Computed values

Crystal & Symmetry & System & measured & Theory & Surface electron affinity [eV] \\
\hline
orthorhombic BaBiO$_{4}$B & Pnma & (001) face, Ba-terminated, with 2 O beneath, from the bulk band edges & - & HSE & 0.55 \\
MgZnSe2 & Cm & (30-1) surface, ending in MgZnSe2 over MgZnSe2, from the bulk band edges & - & HSE & 3.61 \\
SnSi8C & R3m & (11-20) surface, 3.8 Å film & - & HISS & 4.34 \\
monoclinic Sb$_{2}$Te$_{5}$ & C2/m & isolated sheet, 1 layer & - & MS-PBEl & 4.24 \\
TaVO5 & Pnma & (011) surface, ending in O over half a plane of O and V, from the bulk band edges & - & r²SCAN & 6.83 \\
wurtzite InSb & - & (21-30) face, InSb-terminated, with InSb beneath, from the bulk band edges & InSb (F-43m): surface electron affinity 4.57 eV & r2SCAN+rVV10 & 4.49 \\
Y2SnSe4 & C2/m & (20-1) surface, ending in Se over Y, from the bulk band edges & - & r2SCAN+rVV10 & 3.78 \\
orthorhombic ordered Hf$_{0.5}$Ti$_{0.5}$O$_{2}$ & Cmmm & (010) face, O-terminated, with HfTiO$_{2}$ beneath, from the bulk band edges & - & r²SCAN & 4.92 \\
tetragonal GaIn$_{4}$NAs$_{4}$ & I-4 & (100) face, 13.6 Å film & - & r²SCAN & 4.26 \\
triclinic MnNa$_{2}$P$_{2}$O$_{7}$ & P-1 & (01-1) face, NaO-terminated, with O beneath, from the bulk band edges & - & HSE & 1.33 \\
TlF3 & Pnma & (031) surface, ending in 0.5 F (out of 2 F) over half a plane of F, 0.5 F (out of 2 F), half a plane of Tl, half a plane of Tl, 1.5 F (out of 2 F), half a plane of F, F, 1.5 F (out of 2 F) and Tl, from the bulk band edges & - & HSE & 8.33 \\
diamond cubic Si & Fd-3m & (111) surface, ending in Si over Si, from the bulk band edges & surface electron affinity 4.05 eV ((111) face) & HSE & 4.09 \\
monoclinic Ca$_{3}$Ge$_{2}$P$_{4}$ & P2$_{1}$/c & (010) face, Ca$_{2}$P-terminated, with P beneath, from the bulk band edges & - & r²SCAN & 3.42 \\
AlGeTe3 & P-31m & (10-11) surface, ending in Te over Al, from the bulk band edges & - & r2SCAN+rVV10 & 4.22 \\
Ba3Sn2 & P43212 & (102) surface, ending in Ba over Ba and 2 Ba, from the bulk band edges & - & HSE & 1.58 \\
tetragonal ordered Mg$_{0.8}$Cd$_{0.2}$S & I-4m2 & (1110) face, Mg$_{4}$CdS$_{5}$-terminated, with Mg$_{4}$CdS$_{5}$ beneath, from the bulk band edges & - & r²SCAN & 3.34 \\